First-principles data

| Formula | Symmetry | Theory | Result |
|---|---|---|---|
| hexagonal VFeP | P6$_3$/mmc, No. 194 | OFR2 | volume of the unit cell (Z = 2) 66.55 Å³ |
| tetragonal WMoRu | P4/nmm, No. 129 | r2SCAN | volume of the unit cell 92.08 Å³; number of atoms in the cell 6; volume per atom 15.35 Å³ |
| monoclinic Li$_2$BeGeO$_4$ | Pc, No. 7 | r²SCANh | volume of the unit cell (16 atoms) 148.0 Å³ |
| Pt3CoCu6Al2 | Cm | r2SCAN | volume of the unit cell 308.7 Å³; number of formula units Z 2 |
| tetragonal Tl$_2$CuNiCl$_6$ | I4/mmm, No. 139 | r²SCAN+U | volume of the unit cell (20 atoms) 466.8 Å³ |
| triclinic Zn$_3$SnHg$_2$S$_6$ | P1, No. 1 | HSE06 | volume of the unit cell 284.8 Å³; number of atoms in the cell 12 |
| orthorhombic NaNi$_2$S$_2$ | Amm2, No. 38 | r²SCAN+rVV10 | volume of the unit cell 165.2 Å³; number of formula units Z 2 |
| InZrSbO6 | P42nm | r²SCAN+rVV10 | volume of the unit cell 223.0 Å³; number of atoms in the cell 18 |
| hexagonal LaPdAl | P$\bar{6}$m2, No. 187 | AM05 | volume of the unit cell (Z = 1) 68.09 Å³; volume per atom 22.70 Å³ |
| cubic copper tantalum telluride (Cu$_3$TaTe$_4$) | P$\bar{4}$3m, No. 215 | r²SCAN+rVV10 | volume of the unit cell (8 atoms) 205.7 Å³ |
| cubic Si$_5$Ge$_3$ | P$\bar{4}$3m, No. 215 | PET-MAD-S 1.6 (machine-learned potential) | volume of the unit cell 168.6 Å³; number of formula units Z 1 |
| monoclinic V$_2$S$_2$O$_{11}$ | C2/c, No. 15 | PBE+U | volume of the unit cell 814.8 Å³; number of atoms in the cell 60 |
| MnP-type chromium phosphide | - | PBE | volume of the unit cell (8 atoms) 97.36 Å³ |
| TiZrO4 | I-4m2 | PET-OMat-S (machine-learned potential) | volume of the unit cell (12 atoms) 157.7 Å³ |
| orthorhombic Ta$_6$W$_5$Al | Immm, No. 71 | PBEsol | volume of the unit cell (Z = 2) 396.7 Å³ |
| tetragonal CaIn | I4/mmm, No. 139 | PET-OMat-S (machine-learned potential) | volume of the unit cell (16 atoms) 459.2 Å³ |
| orthorhombic Ti$_3$Ir | Cmcm, No. 63 | vdW-DF | volume of the unit cell (16 atoms) 259.7 Å³ |
| tetragonal BaSrCuO$_2$Se | I4/mmm, No. 139 | r²SCAN+SOC | volume of the unit cell 456.7 Å³; number of formula units Z 4 |
| rhombohedral PbTiBr$_6$ | R3, No. 146 | vdW-DF2 | volume of the unit cell (hexagonal axes, Z = 3) 793.2 Å³ |
| rock-salt VH | Fm-3m | r2SCAN | volume of the unit cell 60.32 Å³; number of formula units Z 4; volume per atom 7.540 Å³ |
| tetragonal Hg$_3$SeTe$_2$ | I$\bar{4}$m2, No. 119 | PET-MAD-S 1.6 (machine-learned potential) | volume of the unit cell (Z = 2) 403.0 Å³ |
| tetragonal W$_7$Ta | P$\bar{4}$m2, No. 115 | EAM (force field) | volume of the unit cell 134.5 Å³; number of formula units Z 1 |
| trigonal YGa$_2$N$_3$ | P$\bar{3}$m1, No. 164 | PBE | volume of the unit cell (6 atoms) 68.62 Å³ |
| rhombohedral Cs$_2$CuInCl$_6$ | R$\bar{3}$m, No. 166 | r²SCAN+rVV10 | volume of the unit cell (hexagonal axes, Z = 6) 1615 Å³ |